{"formula": "InAlN2", "sg": "Pna21", "xc": "r2SCAN", "valence band edge slope dE_v/dT at 300 K with fixed lattice parameters [meV/K]": 0.21, "VBM ZPR (fixed lattice) [meV]": 133, "phonon-induced shift of the valence band top at T = 300 K in a fixed cell [meV]": 167}